Calculated properties

| Formula | Space group | Functional | Average electron effective mass [m_0] |
|---|---|---|---|
| NaPuGe2Br8 | P2/m | r2SCAN+rVV10 | 20.00 |
| Nd4N2Se3 | C2/c | r²SCAN | 0.86 |
| rhombohedral HfSn$_5$N$_8$ | R-3m | WC | 0.11 |
| monoclinic Ag$_2$Ga$_2$STe$_3$ | C2 | PBEsol | 0.06 |